DFT results

| compound | space group | theory | result |
|---|---|---|---|
| PtCo2Si6 | Immm | GGA-PBEsol | conventional cell volume (Z = 2) 243.7 Å³ |
| La2HfZrPt2 | Ibam | r²SCAN | cell volume (24 atoms) 616.6 Å³; volume per atom 25.69 Å³ |
| BiMg2VO6 | Pnma | r²SCAN | conventional cell volume (Z = 4) 528.0 Å³ |
| Ca4SiGe3 | Cm | r²SCAN | unit-cell volume (16 atoms) 390.1 Å³ |
| Ga5N2P2As | R3m | HSEsol | unit cell volume (hexagonal axes) 499.0 Å³; number of formula units Z 3 |
| Sb2Se2Te | R3m | rVV10 | cell volume (hexagonal axes) 451.4 Å³; number of formula units Z 3 |
| Gd4Y12O23 | P1 | r²SCAN | unit cell volume (Z = 1) 607.2 Å³ |
| Sr3RhPd | P2_1/c | r²SCAN | volume of the unit cell (20 atoms) 626.4 Å³ |
| H3CdSBr3 | P1 | PET-MAD-S 1.6+D3(BJ) (machine-learned potential) | conventional cell volume 181.7 Å³; number of atoms in the cell 8 |
| SbSeOF7 | Cm | r²SCAN | conventional cell volume (20 atoms) 317.4 Å³; volume per atom 15.87 Å³ |
| IrSbS | Pca2_1 | HSE | volume of the unit cell 220.2 Å³; number of atoms in the cell 12; volume per atom 18.35 Å³ |
| CuAgHgSnSe4 | I-4 | LDA+U | unit-cell volume (Z = 2) 399.1 Å³ |
| Zr2Pt6B | Fm-3m | SevenNet-l3i5 (machine-learned potential) | volume of the conventional unit cell (Z = 4) 570.8 Å³ |
| BaSr2CrF8 | P-1 | HSE | unit cell volume 202.0 Å³; number of atoms in the cell 12 |
| Pt3CoGe4 | Pm | GGA-PBEsol | unit cell volume 121.9 Å³; number of atoms in the cell 8 |
| K2CdSiSe4 | I-42m | GGA-PBEsol | unit-cell volume 422.0 Å³; number of formula units Z 2 |
| LaCo2P4 | I4/mmm | GGA-PBEsol | volume of the conventional unit cell 223.2 Å³; number of atoms in the cell 14 |
| rock-salt CsCl | Fm-3m | PET-OMAD-S (machine-learned potential) | cell volume 326.9 Å³; number of atoms in the cell 8; volume per atom 40.87 Å³ |
| Pt5Ga | P63/mcm | r²SCAN | cell volume V (12 atoms) 181.7 Å³; volume per atom 15.14 Å³ |
| Ru6Ge2Si | P-6 | DFT-LDA | cell volume V 122.6 Å³; number of atoms in the cell 9; volume per atom 13.62 Å³ |
| hcp La | - | r²SCAN | cell volume 76.01 Å³; number of atoms in the cell 2 |
| NbMoPtAl5 | Pmm2 | r²SCAN | conventional cell volume 122.2 Å³; number of atoms in the cell 8 |
| Zr3NbC4 | C2/m | GGA-PBEsol | unit cell volume (Z = 2) 195.8 Å³ |
| NaZnAuS2 | Pccm | r2SCAN+rVV10 | unit cell volume (10 atoms) 212.3 Å³ |